DFT results

Compound & Space group & Method & Result \\
\hline
BaCl$_4$Sn & Amm2 & DFT (r2SCAN) & cell volume 376.8 Å³; number of atoms in the cell 12 \\
GaNiSi & F$\bar{4}$3m & DFT-PBE & cell volume (Z = 4) 171.8 Å³; volume per atom 14.32 Å³ \\
Ag$_2$Li$_2$O$_4$V & Amm2 & PBE+U & volume of the unit cell (36 atoms) 528.1 Å³ \\
Br$_2$KTl & P4/mmm & r2SCAN+rVV10 & volume of the conventional unit cell (4 atoms) 142.0 Å³; volume per atom 35.49 Å³ \\
Zn3As2 & Aea2 & hybrid DFT (HSE06) & cell volume (40 atoms) 827.6 Å³ \\
GeRh$_6$Ti$_5$ & P2/m & revTPSS & conventional cell volume (Z = 1) 171.7 Å³; volume per atom 14.31 Å³ \\
Ga$_5$Rh$_4$Y$_2$ & Fmmm & DFT (r2SCAN) & volume of the conventional unit cell (Z = 4) 783.2 Å³; volume per atom 17.80 Å³ \\
C17H15CuNO4 & P-1 & r2SCAN+rVV10 & unit-cell volume 723.5 Å³; number of formula units Z 2; volume per atom 9.520 Å³ \\
Au$_2$Cs$_3$N$_3$ & P$\bar{3}$m1 & r2SCAN+rVV10 & cell volume (8 atoms) 242.1 Å³ \\
NbReS$_6$Ta & Cm & rev-vdW-DF2 & unit cell volume 343.9 Å³; number of atoms in the cell 18 \\
HfNiSi$_2$ & Pmn2$_1$ & MACE-MPA-0 (machine-learned potential) & unit cell volume 112.2 Å³; number of atoms in the cell 8 \\
Hg2Cd3S4Se & R3m & DFT (LDA) & unit cell volume (hexagonal axes) 756.2 Å³; number of formula units Z 3 \\